DFT results

When Pd in Fm-3m is calculated with PBEsol, the cell volume is 58.35 Å³, the number of atoms in the cell is 4 and the volume per atom is 14.59 Å³.
We ran PBE+SOC on WC-type tantalum carbide and found that its unit cell volume is 23.26 Å³ and its number of atoms in the cell is 2.
We ran PBEsol+D3(BJ) on CsCdP in P63/mmc and found that its volume of the conventional unit cell is 180.9 Å³ and its number of atoms in the cell is 6.
When pyrochlore samarium stannate is calculated with r2SCAN, the unit-cell volume is 1169 Å³ and the number of atoms in the cell is 88.
We ran r2SCAN on In2Ga2Al2P3N3 in Pmm2 and found that its unit cell volume (12 atoms) is 200.3 Å³.
When Y4InGaN6 in P2/m is calculated with HSE06, the cell volume V is 159.4 Å³, the number of atoms in the cell is 12 and the volume per atom is 13.28 Å³.
When CeAgGe in P63mc is calculated with HSE06, the unit cell volume is 140.4 Å³ and the number of formula units Z is 2.
We ran r2SCAN on TaMoB3 in Cmcm and found that its unit cell volume (20 atoms) is 192.2 Å³ and its volume per atom is 9.610 Å³.
When Mo2P (dimolybdenum phosphide) in I4/mcm is calculated with PET-OMAD-S (machine-learned potential), the unit cell volume (12 atoms) is 165.2 Å³ and the volume per atom is 13.76 Å³.
We ran r2SCAN+rVV10 on ScWAs3 in Cm and found that its volume of the conventional unit cell (Z = 30) is 2739 Å³.
We ran r2SCAN on Sc8Al3InSe4 in R-3m and found that its unit cell volume (hexagonal axes, 48 atoms) is 1032 Å³ and its volume per atom is 21.50 Å³.
When Ni3Au3Ga2 in Pmmm is calculated with PBEsol, the volume of the conventional unit cell is 109.8 Å³, the number of formula units Z is 1 and the volume per atom is 13.72 Å³.
We ran HISS on SnB in R3m and found that its unit-cell volume (hexagonal axes, 12 atoms) is 196.0 Å³.
We ran LDA on Cs6BiSbTe6 in R3m and found that its conventional cell volume (hexagonal axes, 42 atoms) is 1795 Å³.
When MgInAsSe in R3m is calculated with r2SCAN, the conventional cell volume (hexagonal axes) is 331.3 Å³ and the number of formula units Z is 3.
When Hf5Pt3 in P-4m2 is calculated with PBEsol, the volume of the conventional unit cell (Z = 1) is 145.5 Å³.
When Ca3YbLu2Nb2O12 in P1 is calculated with r2SCAN, the unit cell volume (20 atoms) is 255.2 Å³.
When SrFe2O4 in I422 is calculated with r2SCAN+U, the unit cell volume is 202.9 Å³ and the number of formula units Z is 2.
We ran HSE06 on InB2N3 in P3m1 and found that its unit cell volume is 103.8 Å³ and its number of formula units Z is 2.
We ran PET-MAD-S 1.6 (machine-learned potential) on Ga3AlAs3Sb in R3m and found that its unit cell volume (hexagonal axes) is 583.7 Å³ and its number of formula units Z is 3.
When KAlO2 in Pna21 is calculated with HSE06, the unit cell volume (Z = 4) is 234.3 Å³.
We ran r2SCAN on Cu2PdSe4 in Imma and found that its unit cell volume (28 atoms) is 554.4 Å³.
When orthorhombic TiNiSi in Pnma is calculated with PBE, the cell volume V is 158.6 Å³ and the number of atoms in the cell is 12.
We ran HSE06 on BeSiP2 in I-42d and found that its unit cell volume is 265.3 Å³ and its number of formula units Z is 4.
We ran HSE06 on RaSnCl6 in R-3 and found that its cell volume (hexagonal axes, Z = 3) is 678.0 Å³.
We ran SevenNet-l3i5 (machine-learned potential) on Ti4C2GeAl in P-6m2 and found that its cell volume is 109.7 Å³ and its number of atoms in the cell is 8.
When Ti10Zn8GaGe in I4/mmm is calculated with PBEsol, the unit cell volume is 594.1 Å³ and the number of atoms in the cell is 40.
We ran r2SCAN on Al2ZrO5 in C2/c and found that its volume of the conventional unit cell is 365.8 Å³, its number of formula units Z is 4 and its volume per atom is 11.43 Å³.
We ran PET-MAD-S 1.6 (machine-learned potential) on RbKS in Pnma and found that its unit-cell volume (12 atoms) is 388.0 Å³.
We ran r2SCAN on Hf3PdAg2 in P4/mmm and found that its volume of the unit cell (Z = 1) is 114.0 Å³.
We ran r2SCAN+D3(BJ) on GaBNP in Cmm2 and found that its conventional cell volume is 130.5 Å³ and its number of formula units Z is 2.
We ran r2SCAN+rVV10 on AgAlS2 (silver aluminum sulfide) in R-3m and found that its unit cell volume (hexagonal axes) is 206.0 Å³ and its number of formula units Z is 3.